Computed values

Y5Ni2Pt (space group I4/mcm) by r2SCAN meta-GGA → conventional cell volume 740.5 Å³, number of atoms in the cell 32
L12 Au$_3$Cu by r2SCAN meta-GGA → conventional cell volume 64.76 Å³, number of atoms in the cell 4
hexagonal close-packed Li by RPBE → conventional cell volume (2 atoms) 41.11 Å³
Al$_2$GaP$_2$As (space group Imm2, orthorhombic) by PET-MAD-S 1.6 (machine-learned potential) → conventional cell volume (12 atoms) 254.8 Å³
AlGaNAs (space group P3m1, trigonal) by PET-OMat-S (machine-learned potential) → conventional cell volume (4 atoms) 66.04 Å³, volume per atom 16.51 Å³
Mo$_2$BaAs$_2$ (space group I4/mmm, tetragonal) by r2SCAN meta-GGA → conventional cell volume (10 atoms) 222.6 Å³
AlIn$_4$PSb$_4$ (space group Imm2, orthorhombic) by r2SCAN meta-GGA → conventional cell volume 635.2 Å³, number of formula units Z 2
PrKTe$_2$ (space group R$\bar{3}$m, rhombohedral) by r2SCAN meta-GGA → conventional cell volume (hexagonal axes, 12 atoms) 459.7 Å³
AuFeY$_2$ (space group P4/mmm, tetragonal) by r2SCAN meta-GGA → conventional cell volume 88.28 Å³, number of formula units Z 1, volume per atom 22.07 Å³
Co2Pt4AuNi (space group P4mm) by EAM (force field) → conventional cell volume (8 atoms) 108.9 Å³
zinc-blende CdS (space group F$\bar{4}$3m, cubic) by GAM → conventional cell volume (Z = 4) 215.6 Å³
Fe$_2$K$_6$O$_5$ (space group Cm, monoclinic) by r²SCAN+U → conventional cell volume (26 atoms) 519.7 Å³